Compound & Symmetry & Theory & Result \\
\hline
PtPdSi2 & No. 11 & PET-MAD-S 1.6 (machine-learned potential) & unit-cell volume 119.7 Å³; number of atoms in the cell 8; volume per atom 14.96 Å³ \\
DyZnPO & No. 166 & PBEsol & unit-cell volume (hexagonal axes) 385.8 Å³; number of formula units Z 6 \\
CoNi2Si6 & No. 71 & PBEsol & unit-cell volume 229.0 Å³; number of atoms in the cell 18 \\
FeSe & No. 119 & r2SCAN & unit-cell volume (4 atoms) 89.64 Å³ \\
2H-Ge & - & PBE & conventional cell volume 95.83 Å³; number of atoms in the cell 4; volume per atom 23.96 Å³ \\
ZrHfRu & No. 107 & r2SCAN & cell volume V (Z = 2) 112.5 Å³ \\
CTe2 & No. 136 & HSE06+D3 & cell volume V 242.1 Å³; number of atoms in the cell 6 \\
Si3Sb4 & P63/m & PBEsol & unit cell volume 439.1 Å³; number of atoms in the cell 14 \\
SnSi2Ge & No. 8 & HSE06 & volume of the unit cell 385.4 Å³; number of formula units Z 4 \\
VMn3 & No. 225 & r2SCAN & cell volume V 226.7 Å³; number of formula units Z 4 \\
MnFe2P6 & No. 58 & PBE & unit cell volume 232.6 Å³; number of atoms in the cell 18; volume per atom 12.92 Å³ \\
Zr3TiCo4Ge4 & No. 6 & MACE-MPA-0 (machine-learned potential) & unit-cell volume 183.0 Å³; number of formula units Z 1; volume per atom 15.25 Å³ \\
Cd4ZnSe2S2Te & C2 & Stillinger-Weber (force field) & volume of the conventional unit cell 1062 Å³; number of formula units Z 4 \\
Mg3CdBr8 & No. 166 & r2SCAN+rVV10 & volume of the unit cell (hexagonal axes) 979.2 Å³; number of formula units Z 3 \\
BeHg3S4 & No. 215 & PET-MAD-S 1.6 (machine-learned potential) & cell volume (Z = 1) 180.4 Å³ \\
PbHfO3 & No. 99 & PBEsol & cell volume (5 atoms) 70.05 Å³; volume per atom 14.01 Å³ \\